Computed values

1. CuNiY in Pmma, #51: optPBE-vdW (remark: doubtful: it includes the strain energy of another functional's geometry) formation energy from the elements -0.38 eV/atom